Simulation summary

* tetragonal GaIn5Sr (P4/mmm): r2SCAN resistivity times mean free path along worst axis 16.2 ×10⁻¹⁶ Ω m²
* Ba2Ni4Ga3Ge (P-4m2): r2SCAN resistivity times mean free path along worst axis 36.4 ×10⁻¹⁶ Ω m²
* orthorhombic Re2U: r2SCAN resistivity times mean free path along worst axis 17.2 ×10⁻¹⁶ Ω m², spin polarisation of current -33 %
* orthorhombic Hf3P4Ru4 (Immm): r2SCAN resistivity times mean free path along worst axis 37.3 ×10⁻¹⁶ Ω m²
* trigonal AuSn6Ti10 (P-31m): r2SCAN resistivity times mean free path along worst axis 34.2 ×10⁻¹⁶ Ω m², spin polarisation of current 9 %
* La4Si2Sb (I-42d): r2SCAN resistivity times mean free path along worst axis 50.9 ×10⁻¹⁶ Ω m²
* orthorhombic Cu8Rh3Sr3 (Immm): r2SCAN resistivity times mean free path along worst axis 37.8 ×10⁻¹⁶ Ω m²
* trigonal CGeNTi3 (P-3m1): r2SCAN resistivity times mean free path along worst axis 31.3 ×10⁻¹⁶ Ω m²